KHBr2 (P63/mmc) / HSEsol / computed energy band gap: 5.62 eV
Y₂Rh₃Cu (#166) / r²SCAN / principal EFG component V_zz at the Y site: 0.02 ×10²¹ V/m² / principal EFG component V_zz at the Rh site: -7.75 ×10²¹ V/m² / EFG asymmetry parameter η at the Rh site: 0.64 / principal EFG component V_zz at the Cu site: -3.94 ×10²¹ V/m² / EFG asymmetry parameter η at the Cu site: 0.00 / magnitude of the Cu quadrupole coupling constant: 21.0 MHz
NbFeP (#62) / r²SCAN / Tc with μ* = 0.10: 0.00 K / Tc with μ* = 0.16: 0.00 K
CdHfN2 (R-3m) / r2SCANh / formation energy per atom: -0.97 eV atom⁻¹
AgCuCdSiS4 (I-4), P on Si's site / r2SCAN with HSE06 band edges (remark: further charges may be stable) / ZPL (h⁺ capture at q = -1): 1.87 eV / structural relaxation energy after a defect of charge -1 captures a hole: 0.52 eV / avg. phonon energy (h⁺ capture at q = -1): 31 meV / classical barrier for nonradiative hole capture in charge state -1: 0.88 eV / emission peak energy for radiative hole capture in charge state -1: 1.35 eV / spectral width of the emission at T = 300 K (h⁺ capture, initial q = -1): 0.41 eV
MnF₄ (#14) / r2SCAN+U+rVV10 / AFM ordering temperature (T_N): 6.3 K / mean-field critical temperature: 11 K / Curie–Weiss temperature: -4.0 K / bandwidth of the spin-wave dispersion: 2.6 meV / maximum magnon velocity v_max: 0.50 km s⁻¹ / slowest spin-wave velocity v_sw: 0.32 km s⁻¹ [experiment: MnF4 (amorphous): Curie-Weiss temperature = -10 K (90 to 295 K, magnetic susceptibility)]
CsNbBr6 (R-3m) / PET-MAD-S 1.6 (machine-learned potential) (remark: without LO-TO splitting) / top zone-centre optical mode: 233 cm-1
Nd3BeCrS7 (P63) / r²SCAN / m_e* (∥ ab): 9.0 m_0 / effective electron mass in the c direction: 1.6 m_0